r2SCAN meta-GGA predicts that Sr2CuZn4Ga3 in P-4m2 has a tensile modulus of 68.0 GPa, a Poisson ratio of 0.32, a ρ of 5.95 g/cm^3 and a bulk modulus B of 61.9 GPa.
r²SCAN+rVV10 predicts that amorphous Si78C22 at 2.515 g/cm³ (remark: a learned potential made the glass) has a tensile modulus of 153.735 GPa, an average bond length of 2.168 angstrom, a ΔEf of 0.230 eV/atom and a calculated pressure of -2.556 GPa.